When BaFeLaO₄ [I4mm, #107] is calculated with r2SCAN meta-GGA, the formation energy is -2.8 eV per atom. We ran HSE06 hybrid DFT on CaGa₂O₄ [Pna2₁, #33] and found that its formation energy is -2.3 eV per atom. When Ta4CoRh5 [P-1] is calculated with r2SCAN meta-GGA, the formation energy is -0.5 eV per atom. We ran SCAN on C15 LaRh₂ and found that its formation energy is -0.8 eV per atom. We ran r2SCAN+U on HfMnO₃ [R3̄, #148] and found that its formation energy is -3.1 eV per atom. We ran r2SCAN+rVV10 on Cl₄Cs₂F₂Rh [C2/m, #12] and found that its formation energy is -1.9 eV per atom. When 4H-CSi [P6₃mc, #186] is calculated with r2SCAN meta-GGA, the formation energy is -0.3 eV per atom. Measurements on CSi (P63mc) find a formation enthalpy of -66.6 kJ/mol, or -0.345 eV/atom (4H). When Pt7Ag8Sn [R-3m] is calculated with r2SCAN meta-GGA, the formation energy is -0.1 eV per atom. We ran vdW-DF-C09 on AgLa₂Ru [P2₁/m, #11] and found that its formation energy is -0.2 eV per atom. When CoPtZr₂ [Pmc2₁, #26] is calculated with r2SCAN meta-GGA, the formation energy is -0.7 eV per atom. When Cr₂FeKO₉ [P2₁/m, #11] is calculated with r2SCAN+U, the formation energy is -1.6 eV per atom. When triclinic MoO₄Zn is calculated with HSEsol, the formation energy is -1.9 eV per atom. In experiments on it, the formation enthalpy is -1139.7 kJ/mol. When Ag₂GeHfO₅ [Pbcn, #60] is calculated with r2SCAN meta-GGA, the formation energy is -1.8 eV per atom. We ran r2SCAN meta-GGA on AlRuW [Cmcm, #63] and found that its formation energy is -0.4 eV per atom. We ran r2SCAN+rVV10 on CdInCl3 [Pnma] and found that its formation energy is -1.3 eV per atom. When EuGe₄In₂Ir₄ [I4̄2m, #121] is calculated with r2SCAN meta-GGA, the formation energy is -0.6 eV per atom.